DFT results

r2SCAN run on orthorhombic SbF₃ (space group Pnma) finished: conventional cell volume (Z = 4) = 260.0 Å³, volume per atom = 16.25 Å³
PBEsol run on hexagonal MgCd₂S₃ (space group P6₃mc) finished: conventional cell volume (12 atoms) = 287.4 Å³
HSE06 run on Cs2SbOF5 (space group I4mm) finished: conventional cell volume = 412.5 Å³, number of atoms in the cell = 18
r2SCAN run on trigonal GaBNP (space group P3m1) finished: conventional cell volume (4 atoms) = 47.21 Å³
r2SCAN+D3 run on demicheleite-(Br) (BiSBr) (space group Pnma) finished: conventional cell volume = 329.8 Å³, number of formula units Z = 4
vdW-DF2 run on skutterudite PrRu₄P₁₂ finished: conventional cell volume = 581.7 Å³, number of atoms in the cell = 34, volume per atom = 17.11 Å³
HISS run on MnGe4S5 (space group I4) (remark: not the ground state) finished: conventional cell volume (20 atoms) = 426.0 Å³, volume per atom = 21.30 Å³
r2SCAN+rVV10 run on rhombohedral ScCl₃ (space group R-3) finished: conventional cell volume (hexagonal axes, 24 atoms) = 613.2 Å³
LDA run on orthorhombic NbW₂MoS₈ (space group Pmm2) finished: conventional cell volume (Z = 1) = 205.5 Å³
HSE06 run on triclinic K₄MnPd₃F₁₂ (space group P-1) finished: conventional cell volume (Z = 1) = 306.4 Å³
r2SCAN run on triclinic AgSb₂F₁₂ (space group P-1) finished: conventional cell volume = 217.1 Å³, number of formula units Z = 1
r2SCAN run on rhombohedral V₃Mo₂ (space group R-3m) finished: conventional cell volume (hexagonal axes, 15 atoms) = 211.8 Å³
PET-OMATPES (a learned potential that was trained on r2SCAN), at its own relaxed structure and not DFT's run on rutile-type IrO₂ finished: conventional cell volume = 64.62 Å³, number of formula units Z = 2
r2SCAN run on triclinic AlVO₄ (space group P-1) finished: conventional cell volume = 173.0 Å³, number of formula units Z = 2, volume per atom = 14.42 Å³
r2SCAN+rVV10 run on rhombohedral BaZr(BO₃)₂ (space group R-3) finished: conventional cell volume (hexagonal axes, Z = 3) = 388.5 Å³, volume per atom = 12.95 Å³
PBEsol run on hexagonal Zr₂CSi (space group P6₃/mmc) finished: conventional cell volume (Z = 2) = 126.3 Å³